r²SCAN+rVV10 gives HInS (space group No. 12) an energy above hull of 26 meV/atom, a cohesive energy of 3.13 eV/atom and a density of 3.65 g/cm³.

r²SCAN+U gives FeO6WZn2 (space group No. 14) an energy above hull of 85 meV/atom and a density of 7.31 g/cm³.

r2SCAN gives IK2O6Rb3 (space group No. 12) an energy above hull of 1 meV/atom, a cohesive energy of 3.18 eV/atom, a density of 4.20 g/cm³ and a formation energy with spin-orbit coupling of -1.321 eV/atom.

r²SCAN+rVV10 predicts that Cl6InNaTl2 (space group No. 14) has an energy above hull of 0.0 meV/atom, a cohesive energy of 3.17 eV/atom, a density of 4.71 g/cm³ and a formation energy with spin-orbit coupling of -1.494 eV/atom.

r2SCAN gives Mg2N2Sr (space group No. 164) an energy above hull of 0.0 meV/atom, a cohesive energy of 3.83 eV/atom and a density of 3.80 g/cm³.

r²SCAN+rVV10 gives Cd3ZnTe4 (space group I-42m) an energy above hull of 4 meV/atom, a cohesive energy of 2.48 eV/atom, a density of 5.77 g/cm³ and a formation energy with spin-orbit coupling of -0.509 eV/atom.

r²SCAN+U gives IrLi2MnO6 (space group No. 5) an energy above hull of 82 meV/atom, a density of 5.66 g/cm³ and a formation energy with spin-orbit coupling of -1.570 eV/atom.

r2SCAN predicts that Ag2CrF8 (space group No. 2) has an energy above hull of 55 meV/atom, a cohesive energy of 3.40 eV/atom and a density of 4.99 g/cm³.

r²SCAN+rVV10 gives As3BiSe6 (space group No. 11) an energy above hull of 34 meV/atom, a cohesive energy of 2.97 eV/atom, a density of 5.86 g/cm³ and a formation energy with spin-orbit coupling of -0.152 eV/atom.

r²SCAN+rVV10 gives AmCl3·6H2O (space group No. 13) an energy above hull of 0.0 meV/atom, a cohesive energy of 3.69 eV/atom, a density of 3.12 g/cm³ and a formation energy with spin-orbit coupling of -1.343 eV/atom.

r²SCAN+U predicts that Na6MnF12 (space group P-1) has an energy above hull of 26 meV/atom and a density of 2.81 g/cm³.

r2SCAN predicts that Ag8TiS6 (space group Pna21) has an energy above hull of 4 meV/atom, a cohesive energy of 3.42 eV/atom and a density of 6.06 g/cm³.

r2SCAN gives AlLaSe2 (space group No. 6) an energy above hull of 120 meV/atom, a cohesive energy of 4.72 eV/atom and a density of 5.38 g/cm³.

r2SCAN gives Zr3SnO4F6 (space group Fm-3m) an energy above hull of 0.0 meV/atom, a cohesive energy of 6.23 eV/atom, a density of 5.82 g/cm³ and a formation energy with spin-orbit coupling of -3.583 eV/atom.

r2SCAN predicts that Er(ClO4)3·H2O (space group No. 2) (remark: 4f levels left out) has an energy above hull of 96 meV/atom and a density of 3.40 g/cm³.

r²SCAN+U gives NaO5TiU (space group No. 15) an energy above hull of 37 meV/atom and a density of 5.02 g/cm³.

r²SCAN+rVV10 gives C6H7NO5 (space group P-1) an energy above hull of 173 meV/atom, a cohesive energy of 4.91 eV/atom and a density of 1.75 g/cm³.

r2SCAN gives CoLa4Te (space group No. 15) an energy above hull of 109 meV/atom, a cohesive energy of 4.33 eV/atom, a density of 6.33 g/cm³ and a formation energy with spin-orbit coupling of -0.541 eV/atom.

r2SCAN predicts that Na5CmO4 (space group No. 71) has an energy above hull of 45 meV/atom, a cohesive energy of 3.94 eV/atom, a density of 4.76 g/cm³, a net moment of 0.00 μB per formula unit and a formation energy with spin-orbit coupling of -1.884 eV/atom.

r²SCAN+rVV10 gives C20H22CuN4O8 (space group No. 2) an energy above hull of 159 meV/atom, a cohesive energy of 4.96 eV/atom and a density of 1.78 g/cm³.

r2SCAN predicts that RbKFe4S6 (space group Amm2) has an energy above hull of 1 meV/atom, a cohesive energy of 4.08 eV/atom and a density of 3.16 g/cm³.

r2SCAN gives NaHoSiO4 (space group Pnma) (remark: 4f levels left out) an energy above hull of 0.0 meV/atom and a density of 5.13 g/cm³.

r²SCAN+rVV10 predicts that RbS4Se (space group No. 2) has an energy above hull of 53 meV/atom, a cohesive energy of 3.02 eV/atom and a density of 2.91 g/cm³.

r²SCAN+rVV10 predicts that H3KS2 (space group No. 36) has an energy above hull of 28 meV/atom, a cohesive energy of 2.87 eV/atom and a density of 1.75 g/cm³.

r²SCAN+U+rVV10 predicts that Cs2NiI4 (space group Cmmm) has an energy above hull of 143 meV/atom and a formation energy with spin-orbit coupling of -0.996 eV/atom.

r²SCAN+U predicts that FFeO4Sr3 (space group No. 140) has an energy above hull of 12 meV/atom and a density of 5.07 g/cm³.

r²SCAN+U gives As4Ca3Mn3O16 (space group No. 14) an energy above hull of 5 meV/atom and a density of 3.84 g/cm³.

r²SCAN+rVV10 predicts that Cl7SSb3 (space group No. 8) has an energy above hull of 60 meV/atom, a cohesive energy of 2.80 eV/atom, a density of 3.22 g/cm³ and a formation energy with spin-orbit coupling of -0.917 eV/atom.

r²SCAN+rVV10 gives BiCl6Pu (space group No. 148) an energy above hull of 59 meV/atom, a cohesive energy of 3.58 eV/atom, a density of 4.76 g/cm³ and a formation energy with spin-orbit coupling of -1.744 eV/atom.

r²SCAN+rVV10 gives I6LiSc2 (space group No. 2) an energy above hull of 17 meV/atom, a cohesive energy of 3.47 eV/atom, a density of 4.60 g/cm³ and a formation energy with spin-orbit coupling of -1.363 eV/atom.

r²SCAN+U gives Cl4Cs2I2Pu (space group No. 12) an energy above hull of 40 meV/atom and a density of 4.22 g/cm³.

r2SCAN predicts that AlGaSe4Zn (space group No. 82) has an energy above hull of 2 meV/atom, a cohesive energy of 3.45 eV/atom and a density of 4.69 g/cm³.